Task: estimate the r²SCAN+U result for Cu1 O8 P2 Pb2 (space group #12).
Answer: maximum local moment m_max 0.72 μ_B, saturation magnetization 0.00 T and energetic preference for ferromagnetism over the lowest-lying alternative ordering -12 meV per magnetic atom

Q: What does HSE give for Cs2AlH4F (space group P4/mmm)?
A: The crystallographic density Dx is 3.236 g cm⁻³, the average distance from each atom to its closest neighbor is 2.091 Å, the a-axis length is 6.408 Å, the c-axis lattice parameter is 3.947 Å, the mean F NN distance is 1.973 Å and the mean H NN distance is 1.730 Å.

Q: What does HSEsol give for Ge15 S8 Se28 Si3 (space group #16)?
A: The theoretical band gap is 1.9 eV.

Task: estimate the GGA-PBEsol result for Cd2 Mg5 Te8 Zn1 (space group #38).
Answer: reciprocal of the direction-averaged inverse hole effective mass 0.308 m₀ and alloy formation enthalpy from the Pmm2 parent compounds CdZn3Te4 and CdMg3Te4 5.266 meV per atom

Q: What does GGA-PBEsol give for the (001) facet of Co5 Mo1 Pt6 (space group #71) (slab thickness = 5.7 Å)?
A: The D(E) averaged from about 0.2 eV below to about 0.2 eV above EF is 1.447 states/eV per atom, the spin polarisation in the vicinity of the Fermi level is -60.19 % and the maximum atom-resolved spin moment is 1.912 μ_B.

Task: estimate the HSE result for Ga2 La1 Si2 (space group #164) (remark: without LO-TO splitting).
Answer: ω_max(Γ) 315 cm-1

Q: What does HSE give for Al1 Cd1 La1 Y1 (space group #216)?
A: The lowest zone-center optical phonon frequency (negative if imaginary) is 103.2 cm-1.

Q: What does r²SCAN's bands fitted to HSE06's (with spin-orbit coupling) give for high-temperature clinoenstatite (MgSiO3)?
A: The input bandgap (HSE06+SOC) is 6.59 eV.

Task: estimate the r²SCAN result for C1 Pd2 Y6 (space group #14).
Answer: number of interstitial electrons per formula unit 0.45

Q: What does r²SCAN give for the 119Sn Mössbauer spectrum of Y2GaSnGe (space group Pmmn)?
A: The tin isomer shift referenced to SnO2 or CaSnO3 is 1.99 mm/s, the electric quadrupole splitting at the tin nucleus is 1.82 mm/s, the principal component of the electric field gradient at the tin site is -20.1 ×10²¹ V/m² and the EFG asymmetry parameter η at the Sn site is 0.74.

Task: estimate the r²SCAN result for a defect pair of silicon at the hafnium position and the lithium interstitial in m-HfO2.
Answer: binding energy Eb (Si_Hf^{0} + Li_i^{+1} ⇌ (Si_Hf–Li_i)^{+1}, energy cost of separating the pair) 1.06 eV

Measurements on I4 S1 Tl6 (P4/mnc) find a formation enthalpy of -595.1 kJ/mol (298 K, EMF).
Q: What does r²SCAN+rVV10 give for I4 S1 Tl6 (space group #128)?
A: The E above hull is 0.0 meV per atom, the E_coh is 2.74 eV/atom, the crystallographic density Dx is 7.31 g cm⁻³ and the spin-orbit-corrected formation energy per atom is -0.571 eV/atom.

Task: estimate the r²SCAN+U and HSE06 result for La2TiVO6 (space group P21/c).
Answer: max. polar LO freq. 662 cm-1

Q: What does HSEsol+SOC give for Ag1 Pt1 (space group #129) (4/4 SL)?
A: The average volume per atom is 16 Å3/atom.

Task: estimate the r²SCAN result for Pd and Si on each other's sites in Pd4Si (space group Cmmm) (charge: 0).
Answer: formation energy of a pair of neighbouring anti-site defects 2.15 eV

Task: estimate the HISS+SOC result for Ti2PtSiGe (space group Cmmm).
Answer: theoretical band gap 0.0 eV